{"compound": "amorphous 83.5Al2O3-16.5SiO2 (mol%)", "method": "r2SCAN+rVV10", "remark": "a learned potential made the glass", "density [g cm⁻³]": 3.17}
{"compound": "C12H14N4NiO6", "space_group": "P-1, no. 2", "method": "r2SCAN+rVV10", "Ni magnetic moment [μ_B]": 1.66}
{"compound": "Ca4Al5Ge6", "space_group": "Cmc21", "method": "DFT (r2SCAN)", "unscreened plasma frequency [eV]": 2.60, "rms Fermi velocity ⟨v_F²⟩^(1/2) [×10⁵ m/s]": 5.35, "electrical resistivity times electron MFP [×10⁻¹⁶ Ω m²]": 46.1, "ω_p,min [eV]": 1.35, "ω_p,max [eV]": 4.04, "ρλ product along the best axis [×10⁻¹⁶ Ω m²]": 22.8}
{"compound": "C18H22CuN4O8S2", "space_group": "P-1, no. 2", "method": "r2SCAN+rVV10", "per-atom electron population of the occupied N(2p) states": 4.1, "occupied N 2p band center relative to the valence band maximum [eV]": -6.24, "per-atom electron population of the occupied H(1s) states": 0.6, "occupied H 1s band center relative to the valence band maximum [eV]": -6.70, "per-atom electron population of the occupied Cu(3d) states": 9.3, "occupied Cu 3d band center relative to the valence band maximum [eV]": -2.47}
{"compound": "BaCdZnBi2", "space_group": "Cmc21", "method": "hybrid DFT (HSE06)", "theoretical bandgap energy [eV]": 0.0}
{"compound": "CaBiO3", "space_group": "C2/c, no. 15", "method": "hybrid DFT (HSE06)", "theoretical smallest direct gap [eV]": 2.02, "theoretical E_g^SOC [eV]": 1.77, "theoretical minimum direct band gap with spin-orbit coupling [eV]": 1.92}
{"compound": "GaGeAsSe", "space_group": "P3m1, no. 156", "method": "r2SCAN+rVV10", "convex hull distance ΔE_hull [meV atom⁻¹]": 29, "atomization energy per atom [eV atom⁻¹]": 3.57, "density [g cm⁻³]": 5.03}
{"compound": "AlAsO4(0001) [P3121] on Si2N2O(010) [Cmc21]", "method": "r2SCAN+rVV10", "work of separation [J/m^2]": 2.68, "minimum atom–atom distance between film and substrate [Å]": 1.67, "interfacial dipole [eV]": 0.13}
{"compound": "FrUSe2", "space_group": "P63/mmc", "method": "r2SCAN+rVV10", "magnitude of the spin contribution to the uranium magnetic moment in the presence of SOC [μ_B]": 2.51, "net spin moment μ_S from a spin-orbit calculation [μB per formula unit]": 2.89}
{"compound": "half-Heusler ScPtSb", "method": "DFT (r2SCAN)", "root-mean-square displacement of Sc along one axis at 0 K [Å]": 0.042, "root-mean-square displacement of Pt along one axis at 0 K [Å]": 0.031, "root-mean-square displacement of Sb along one axis at 0 K [Å]": 0.033}
{"compound": "In4As3P", "space_group": "Pmm2, no. 25", "system": "P vacancy", "method": "r2SCAN+rVV10 with HSE06 band edges", "zero-phonon energy for hole capture at a centre of charge -1 [eV]": 0.33, "relaxation energy E_rel (hole capture, initial charge -1) [eV]": 0.20, "mean phonon energy of the q → q + 1 hole-capture transition with q = -1 [meV]": 15, "lower bound to the Huang-Rhys S factor for hole capture at a centre in charge state -1": 13.9, "classical barrier for nonradiative hole capture in charge state -1 [eV]": 0.02}
{"compound": "PdIn on a ZnTe(001) substrate", "method": "DFT (r2SCAN)", "interfacial energy [J/m^2]": 0.76}
{"compound": "K2NaYCl6", "space_group": "R-3", "system": "+3% biaxial strain in the (0001) plane", "method": "LC-ωPBE", "theoretical direct gap E_g,dir [eV]": 11.86, "median optical transition energy [eV]": 16.88}
{"compound": "In2Se5", "space_group": "C2/c, no. 15", "method": "hybrid DFT (HSE06)", "theoretical smallest direct gap [eV]": 1.90, "theoretical E_g^SOC [eV]": 1.83}
{"compound": "NaAgCdPbO4", "space_group": "I-4", "method": "MACE-MPA-0 (machine-learned potential)", "cell volume per atom [Å3/atom]": 18}
{"compound": "Nb2V3Si4", "space_group": "P21/c, no. 14", "method": "DFT (r2SCAN)", "NN Si–Si separation [Å]": 2.36, "shortest V–Si distance [Å]": 2.37, "shortest Nb–Si distance [Å]": 2.61}
{"compound": "Mo2N(001) [I41/amd] on Ag(100) [Fm-3m]", "method": "r2SCAN+rVV10", "work of separation [J/m^2]": 2.49, "minimum atom–atom distance between film and substrate [Å]": 2.35, "interfacial contact potential [eV]": -0.51}
{"compound": "RbDyO2(10-14) [R-3m] on MoSe2(0001) [P63/mmc], lattice match 2", "method": "r2SCAN+rVV10", "work of separation [J/m^2]": 0.366, "minimum atom–atom distance between film and substrate [Å]": 3.34, "interfacial dipole [eV]": -0.765}
{"compound": "SrCaSe2", "space_group": "P4/nmm", "system": "Li on Sr's site", "method": "r2SCAN+rVV10 with HSE06 band edges", "remark": "further charges may be stable", "zero-phonon line (ZPL) for electron capture at q = 0 [eV]": 2.55, "Franck-Condon shift d_FC for capture of an electron by a center of charge 0 [eV]": 0.37, "mean energy of the phonons coupled to electron capture by a center of charge 0 [meV]": 23, "lower bound on the HR factor for electron capture at charge 0": 16.2, "classical energy barrier to non-radiative electron capture by the defect in charge state 0 [eV]": 3.19, "E_em (radiative e⁻ capture, initial charge 0) [eV]": 2.18}
{"compound": "Sr8PdGe2", "space_group": "C2/m, no. 12", "method": "DFT (r2SCAN)", "density of states at the Fermi level [per eV per atom]": 0.44}
{"compound": "Fe4Co", "space_group": "I4/m, no. 87", "method": "DFT (r2SCAN)", "shear modulus G [GPa]": 85.7, "Young's modulus [GPa]": 223, "Poisson's coefficient ν": 0.30, "density [g cm⁻³]": 8.12, "inverse volume compressibility [GPa]": 186, "universal anisotropic index": 0.66}
{"compound": "CaMoO4(001) [I41/a] on ZnS(100) [F-43m]", "method": "r2SCAN+rVV10", "work of separation [J/m^2]": 0.80, "minimum atom–atom distance between film and substrate [Å]": 2.15, "interfacial dipole [eV]": -0.60}
{"compound": "In2ZrS3", "space_group": "P21/m, no. 11", "method": "r2SCAN+rVV10", "remark": "without LO-TO splitting", "highest optical phonon frequency at Γ [cm^-1]": 326}
{"compound": "Ti3Ta2N4", "space_group": "P-3m1, no. 164", "method": "DFT (r2SCAN)", "shear modulus G [GPa]": 156.6, "Young's modulus [GPa]": 399}